Task: estimate the DFT (LDA) result for PbSbO2I (P2_1/m, monoclinic).
Answer: unit cell volume (10 atoms) 228.2 Å³

Task: estimate the DFT-r2SCAN result for Mo5AlGe2 (I4/mcm, tetragonal).
Answer: unit cell volume 481.9 Å³, number of formula units Z 4 and volume per atom 15.06 Å³

Task: estimate the r2SCAN+D3(BJ) result for Zn3Ag (Cmmm, orthorhombic).
Answer: unit cell volume 116.1 Å³ and number of formula units Z 2

Q: What does PBE+D3(BJ) give for K2FCl (P4/mmm, tetragonal)?
A: The unit cell volume is 105.1 Å³ and the number of atoms in the cell is 4.

Q: What does MACE-MPA-0 (machine-learned potential) give for PbB2SnO6 (R-3)?
A: The unit cell volume (hexagonal axes, Z = 3) is 376.5 Å³ and the volume per atom is 12.55 Å³.

Task: estimate the DFT-r2SCAN result for ScTi5 (P-62m, hexagonal).
Answer: unit cell volume 109.7 Å³ and number of formula units Z 1

Q: What does PET-OMAD-S (machine-learned potential) give for Mg3CdS4 (P-43m)?
A: The unit cell volume is 184.5 Å³ and the number of formula units Z is 1.

Task: estimate the r2SCAN+rVV10 result for SrFeP (P4/nmm, tetragonal).
Answer: unit cell volume (6 atoms) 135.6 Å³ and volume per atom 22.60 Å³

Task: estimate the DFT-r2SCAN result for Pd2Be (I4/mmm).
Answer: unit cell volume 74.22 Å³, number of formula units Z 2 and volume per atom 12.37 Å³

Task: estimate the DFT-r2SCAN result for NbOF (R-3, rhombohedral).
Answer: unit cell volume (hexagonal axes) 697.7 Å³ and number of atoms in the cell 54

Task: estimate the DFT-PBEsol result for Sc2TiSiO7 (Cm, monoclinic).
Answer: unit cell volume (22 atoms) 269.1 Å³

Task: estimate the DFT-HSE06 result for Nb3As (Pm-3n, cubic).
Answer: unit cell volume (8 atoms) 132.6 Å³

Q: What does DFT-PBEsol give for Na3AlCSe (Ima2, orthorhombic)?
A: The unit cell volume is 478.7 Å³ and the number of atoms in the cell is 24.

Q: What does DFT-PBEsol give for YHg (Pm-3m)?
A: The unit cell volume is 49.29 Å³ and the number of formula units Z is 1.

Task: estimate the DFT (LDA) result for zincblende WC.
Answer: unit cell volume 100.3 Å³ and number of atoms in the cell 8

Q: What does DFT-r2SCAN give for TiGa (Pnma, orthorhombic)?
A: The unit cell volume (Z = 4) is 130.4 Å³ and the volume per atom is 16.30 Å³.

Task: estimate the DFT-r2SCAN result for PbZrSe3 (Amm2, orthorhombic).
Answer: unit cell volume 298.9 Å³ and number of atoms in the cell 10

Task: estimate the DFT-r2SCAN result for LiClO2 (P4_2/ncm, tetragonal).
Answer: unit cell volume 228.2 Å³ and number of atoms in the cell 16

Q: What does DFT-r2SCAN give for YPd4Au3O12 (Im-3, cubic)?
A: The unit cell volume is 457.6 Å³ and the number of formula units Z is 2.

Q: What does DFT (LDA) give for Hg4S2SeTe (P3m1, trigonal)?
A: The unit cell volume is 222.1 Å³ and the number of atoms in the cell is 8.

Q: What does PET-OMat-S (machine-learned potential) give for Ir5Co (P2/m, monoclinic)?
A: The unit cell volume (6 atoms) is 83.66 Å³.

Task: estimate the HSEsol result for CsErZnTe3 (Cmcm, orthorhombic).
Answer: unit cell volume 837.4 Å³, number of atoms in the cell 24 and volume per atom 34.89 Å³

Q: What does DFT-HSE06 give for AuPO4 (C2/c)?
A: The unit cell volume is 352.8 Å³, the number of atoms in the cell is 24 and the volume per atom is 14.70 Å³.

Task: estimate the PET-OMat-S (machine-learned potential) result for Ag2PdSn (P3m1, trigonal).
Answer: unit cell volume (Z = 1) 76.88 Å³